hybrid DFT (HSE06) predicts that rhombohedral In₄Ra₃O₉ [R-3m] has a calculated smallest direct gap of 2.77 eV, a calculated electronic band gap E_g with SOC included of 2.74 eV and a calculated direct band gap with SOC of 2.74 eV.

DFT (r2SCAN) gives tetragonal In₃Pd₂Ru [P4/mmm] a rigidity modulus of 51.1 GPa, an E of 137 GPa, a Poisson's ratio of 0.35, a mass density of 10.7 g/cm3, a modulus of hydrostatic compression of 148 GPa and an elastic anisotropy index Aᵁ of 1.1.

DFT (r2SCAN) predicts that monoclinic Zn₂Au₈Pd [C2/m] has a mean Bader basin volume V_Bader of Pd of 15.6 Å³, a mean Bader basin volume V_Bader of Au of 18.1 Å³ and a mean Bader basin volume V_Bader of Zn of 11.2 Å³.

DFT (r2SCAN) predicts that a (01-12) slab of rhombohedral PtSr₄O₆ [R-3c] (terminated by half a layer of Sr, with O beneath) has a surface LUMO depth below the bulk conduction band minimum of 1.56 eV and a mean in-plane tensile surface stress of 1.3 N/m.

DFT (r2SCAN) gives tetragonal ordered CuGa₀.₅Al₀.₅Se₂ [I-42m] (T = 600 K) a size of cubic forces relative to harmonic forces in per cent for classical thermal motion of 29, a percentage share of four-phonon interactions in the scattering of heat-conducting phonons of 25 and a percentage of κ_lat carried by phonon coherences of 5.

DFT (r2SCAN) gives rhombohedral ZnRu₃Sc₂ [R-3m] a rigidity modulus of 50.9 GPa, an E of 138 GPa, a Poisson's ratio of 0.36, a mass density of 7.82 g/cm3, a modulus of hydrostatic compression of 163 GPa and an elastic anisotropy index Aᵁ of 0.94.

hybrid DFT (HSE06) predicts that orthorhombic MnNa₂Br₂Cl₂ [Cmmm] has a calculated smallest direct gap of 4.58 eV.

r2SCAN+rVV10 gives the (010) surface of Mg2CdSe3 [Cc] (atoms: as cut, against: GaAs) a surface IE (semilocal DFT) of 5.51 eV and a surface electron affinity (semilocal DFT) of 3.05 eV.

r2SCAN + spin-orbit coupling gives TlC3H2Se [P-1] a valence-band spin splitting of 0.00 meV, a k-linear spin-splitting coefficient of the valence band of 0.00 eV Å, a CB spin splitting of 0.00 meV and a spin-splitting parameter α of the conduction band of 0.00 eV Å.

DFT (r2SCAN) predicts that CuAu4Al [Cmmm] has an imaginary dielectric function ε_2 (interband only) at 3 eV of 6.2 and an imaginary dielectric function ε_2 (interband only) at 5 eV of 4.5.

DFT (r2SCAN) predicts that SrCeF6 [Fm-3m] has a formation enthalpy of -4.0 eV atom⁻¹.

DFT-PBEsol gives the (110) surface of RhPtNiAl3 [P4mm] (8.3 Å film) an electron work function of 4.9 eV.

DFT (r2SCAN) gives monoclinic KTl₃Se₂O₆ [C2/m] a mean Bader basin volume V_Bader of K of 19.3 Å³, a mean Bader basin volume V_Bader of Tl of 28.5 Å³, a mean Bader basin volume V_Bader of Se of 17.6 Å³ and a mean Bader basin volume V_Bader of O of 16.3 Å³.

DFT (r2SCAN) gives La2CuTiS5 [Cmc21] a spacing between the uppermost valence band and the next one of like spin of 0.00 eV.

DFT (LDA) predicts that Re substituting for Zn (ReZn) in ilmenite SnZnO₃ (1-in-8 replacement) (remark: doubtful: differences from other cells or methods may come from unequal k-meshes, smearings or other settings) has a maximum local spin moment of 2.234 μB.

r2SCAN + spin-orbit coupling predicts that monoclinic ZnAs₂ (remark: The undoped crystal's own electrons and holes change the coefficient by 10 μV/K or more up to 10¹⁸ per cm³ at 600 K and up to 10¹⁹ at 900 K, and the second set's often at heavier doping and lower temperature too. Those values hang on the gap, and on giving electrons and holes the same relaxation time. r2SCAN usually makes a gap too narrow. HSE06 gives these bands a gap of 0.91 eV) has a S (undoped, τ ∝ 1/DOS, 300 K) of -788 uV/K, a S (undoped, τ ∝ 1/DOS, 600 K) of -393 uV/K and a S (undoped, τ ∝ 1/DOS, 900 K) of -248 uV/K.